Calculated properties

Crystal	Symmetry	System	experimental value	Theory	Remark	Result
rhombohedral K₂O₆BrCl	R3m	-	-	r²SCAN	-	hole effective mass (harmonic mean over directions) 2.153 m₀; mixing energy relative to KO₃Br and KO₃Cl in the R3m structure 6.968 meV per atom
hexagonal La₂O₂S	-	at p = 16 GPa	-	LDA (VWN)	-	hole effective mass (harmonic mean over directions) 1.554 m₀
rhombohedral Li₂BiNbO₆	R3	-	-	WC	doubtful	hole effective mass (harmonic mean over directions) 2.287 m₀
rock-salt NaF	Fm-3m	at 3 GPa	-	GGA-PBE	-	hole effective mass (harmonic mean over directions) 2.317 m₀
tetragonal B₂NP	I-42d	+1.5% equibiaxial strain in (110)	-	GGA-PBEsol	-	hole effective mass (harmonic mean over directions) 0.576 m₀; G_Hill 215.1 GPa; modulus of elasticity (Hill average) 486.4 GPa; strain energy Es 7.090 meV per atom; ⟨σ∥⟩ (tension positive) 8.792 GPa
tetragonal InAl₂N₃	I-4m2	-4.5% equibiaxial strain in (001)	-	optB88-vdW	doubtful	hole effective mass (harmonic mean over directions) 1.148 m₀
AlBNP	P3m1	-1% uniaxial strain along [11-20]	-	GGA-PBE	-	hole effective mass (harmonic mean over directions) 0.396 m₀; strain energy Es 1.284 meV per atom; longitudinal stress in uniaxial tension (+) or compression (−) -3.460 GPa
hexagonal BN	P-6m2	-3% equibiaxial strain in (0001)	-	r²SCAN	doubtful	hole effective mass (harmonic mean over directions) 0.906 m₀
AlBPSb	P3m1	at 12 GPa	-	PBEsol+D3(BJ)	-	hole effective mass (harmonic mean over directions) 0.311 m₀
CdTe	-	[001] axis strained uniaxially by +1.5%	unstrained CdTe (F-43m): hole mass 0.72 m_e	r²SCAN	-	hole effective mass (harmonic mean over directions) 0.204 m₀; strain energy Es 0.603 meV per atom; longitudinal stress in uniaxial tension (+) or compression (−) 0.374 GPa
hexagonal KZnSb	P-6m2	-	-	WC	-	hole effective mass (harmonic mean over directions) 0.116 m₀
K2HF	P4/mmm	-	-	PBEsol+D3	-	hole effective mass (harmonic mean over directions) 1.134 m₀; mixing energy relative to KF and KH in the Fm-3m structure 7.459 meV per atom
rhombohedral MgZnSe₂	R3m	-	-	DFT-LDA	-	hole effective mass (harmonic mean over directions) 0.300 m₀
NaCl-type SrS	-	+1.5% equibiaxial strain in (001)	-	PBE+D3(BJ)	-	hole effective mass (harmonic mean over directions) 0.541 m₀; strain energy Es 4.300 meV per atom; ⟨σ∥⟩ (tension positive) 1.851 GPa
zinc-blende ZnS	-	[110] axis strained uniaxially by +1%	unstrained ZnS (zincblende, F-43m): hole mass 0.59 m_e (300 K)	PBE+D4+U	-	hole effective mass (harmonic mean over directions) 0.405 m₀; strain energy Es 0.469 meV per atom; longitudinal stress in uniaxial tension (+) or compression (−) 0.930 GPa
cadmoselite (CdSe)	-	-3% equibiaxial strain in (0001)	unstrained CdSe (P63mc): hole mass 0.6 m_e (density-of-states)	PBE+D3(BJ)	-	hole effective mass (harmonic mean over directions) 0.179 m₀; strain energy Es 13.10 meV per atom; ⟨σ∥⟩ (tension positive) -2.456 GPa
Ruddlesden-Popper Sr₂TiO₄	-	-1% equibiaxial strain in (001)	-	GGA-PBEsol	-	hole effective mass (harmonic mean over directions) 1.403 m₀; strain energy Es 2.605 meV per atom; ⟨σ∥⟩ (tension positive) -2.923 GPa
orthorhombic SeF₄	P2₁2₁2₁	-	-	DFT-LDA	-	hole effective mass (harmonic mean over directions) 1.472 m₀
trigonal HgZnS₂	P3m1	-	-	GGA-PBEsol	-	hole effective mass (harmonic mean over directions) 0.187 m₀; G_Hill 22.11 GPa; modulus of elasticity (Hill average) 59.71 GPa; stiffness matrix element C11 90.35 GPa; stiffness matrix element C12 50.60 GPa
cubic Rb₃LiI₄	Pm-3m	-	-	GGA-PBEsol	-	hole effective mass (harmonic mean over directions) 0.950 m₀; G_Hill 5.81 GPa; modulus of elasticity (Hill average) 15.07 GPa; ω_max(Γ) of the simulation cell 96.65 1/cm; VRH Poisson's ratio 0.296; longitudinal wave velocity of the polycrystalline aggregate 2.364 km/s
monoclinic BiSbSe₂Te	P2/m	nanosheet, 2L	-	PBE+D3(BJ)	-	hole effective mass (harmonic mean over directions) 0.325 m₀
rhombohedral BeZnSe₂	R3m	+1.5% equibiaxial strain in (0001)	-	GGA-PBE	-	hole effective mass (harmonic mean over directions) 0.344 m₀
tetragonal ScGa₂AlN₄	P-42m	-	-	rSCAN	-	hole effective mass (harmonic mean over directions) 1.624 m₀
TiO2	P3221	+0.75% biaxial strain in the (0001) plane	unstrained TiO2 (anatase, I41/amd): hole mass 0.8 m_e (298 K)	GGA-PBEsol	doubtful	hole effective mass (harmonic mean over directions) 1.708 m₀